Computed values

According to PET-OMat-S (machine-learned potential), Ca3CTe (Pm-3m) has a volume of the unit cell of 127.0 Å³ and a number of atoms in the cell of 5. At the r2SCAN meta-GGA level, Zn<sub>3</sub>W<sub>3</sub>O<sub>8</sub> (R3m, No. 160) shows a volume of the unit cell (hexagonal axes, Z = 3) of 465.8 Å³. At the DFT (PBEsol) level, NaLiTa2O6 (R32) shows a unit cell volume (hexagonal axes) of 338.5 Å³ and a number of atoms in the cell of 30. At the r2SCAN meta-GGA level, Pd<sub>6</sub>GeSb<sub>2</sub> (P-62m, No. 189) shows a unit cell volume of 150.7 Å³ and a number of formula units Z of 1. According to MACE-MPA-0 (machine-learned potential), ordered Ga<sub>0.5</sub>In<sub>0.5</sub>S (R-3m, No. 166) has a volume of the unit cell (hexagonal axes) of 260.3 Å³ and a number of atoms in the cell of 12. At the HSE06 hybrid DFT level, Pd<sub>3</sub>Se<sub>4</sub> (C2/m, No. 12) shows a unit cell volume (Z = 2) of 272.5 Å³. At the r2SCAN meta-GGA level, LiSiON (Pca2<sub>1</sub>, No. 29) shows a unit cell volume (16 atoms) of 156.3 Å³. According to r2SCAN+rVV10, Hf2GaAs3 (P-4m2) has a unit cell volume (6 atoms) of 109.9 Å³.